Computed values

compound & space group & method & result \\
\hline
Cs2TlCl3 & Immm & PBEsol & cell volume V 450.0 Å³; number of atoms in the cell 12; volume per atom 37.50 Å³ \\
As$_4$Hf$_3$ScTi$_4$ & I4mm & PBEsol & cell volume V 405.1 Å³; number of formula units Z 2 \\
BaMgAsF & P4/nmm & MS-PBEl & cell volume V 190.9 Å³; number of atoms in the cell 8 \\
In$_5$Zn & Cmmm & r2SCAN & cell volume V 295.7 Å³; number of atoms in the cell 12 \\
AgBr$_2$Rb & R$\bar{3}$m & TM & cell volume V (hexagonal axes) 364.0 Å³; number of atoms in the cell 12; volume per atom 30.33 Å³ \\
Al$_3$As$_2$GaNP & Cm & r2SCAN & cell volume V (16 atoms) 296.5 Å³; volume per atom 18.53 Å³ \\
Au$_2$Sb$_2$Sn & P3m1 & r2SCAN & cell volume V (5 atoms) 124.8 Å³ \\
hexagonal GaO$_3$Y & P6$_3$cm & r2SCAN & cell volume V 368.7 Å³; number of atoms in the cell 30 \\
C$_3$Hf$_2$Zr & P$\bar{3}$m1 & PET-MAD-S 1.6 (machine-learned potential) & cell volume V (Z = 1) 76.32 Å³; volume per atom 12.72 Å³ \\
O$_3$Sc$_2$ & R3m & SevenNet-l3i5+D3(BJ) (machine-learned potential) & cell volume V (hexagonal axes, Z = 3) 184.3 Å³ \\
LaO$_3$Ti & P$\bar{3}$m1 & PBE & cell volume V (Z = 2) 133.8 Å³ \\
Gd$_2$InPd$_6$ & P$\bar{3}$m1 & MACE-MPA-0 (machine-learned potential) & cell volume V (9 atoms) 176.0 Å³ \\